DFT-r2SCAN run on Heusler Rh2MnGe (space group Fm-3m) finished: net magnetic moment = 5.01 μB/formula unit
DFT-r2SCAN run on Li2VF5 (space group C2/c) (remark: other calculations of this phase find no net moment) finished: net magnetic moment = 2.0 μB/formula unit
DFT-PBE run on cadmium telluride (CdTe) (space group #181) finished: net magnetic moment = 0.00 μB/formula unit
DFT-r2SCAN run on scandium aluminate perovskite finished: net magnetic moment = 0.00 μB/formula unit
rVV10 run on Co2PdPtNi8 (space group #12) (remark: another spin order may be lower) finished: net magnetic moment = 9.35 μB/formula unit
DFT-r2SCAN run on LuCu3S3 (space group #148) finished: net magnetic moment = 0.00 μB/formula unit
DFT-r2SCAN run on K2PtCl6-type Rb2MoCl6 finished: net magnetic moment = 2.00 μB/formula unit
DFT-r2SCAN run on gold(I) fluoride (AuF) (space group #12) finished: net magnetic moment = 0.00 μB/formula unit
r2SCAN+U run on La2MnPtO6 (space group #14) finished: net magnetic moment = 0.00 μB/formula unit
DFT-HSE06 run on orthorhombic antiperovskite Ca3PN finished: net magnetic moment = 0.00 μB/formula unit
PBEsol+D3(BJ) run on elpasolite Cs2KCuF6 (remark: other calculations of this phase find no net moment) finished: net magnetic moment = 2.0 μB/formula unit
DFT (LDA) run on Mn2Pb (space group P63/mmc) (remark: another spin order may be lower) finished: net magnetic moment = 5.78 μB/formula unit
BEEF-vdW run on skutterudite CeRu4P12 finished: net magnetic moment = 0.00 μB/formula unit
DFT-r2SCAN run on Ca4MgO5 (space group #79) finished: net magnetic moment = 0.00 μB/formula unit
DFT-HSE06 run on Pd4Co4Si3Ge (space group Pm) (remark: another spin order may be lower) finished: net magnetic moment = 5.94 μB/formula unit
DFT-PBE run on Mo6OsAs (space group #200) finished: net magnetic moment = 0.00 μB/formula unit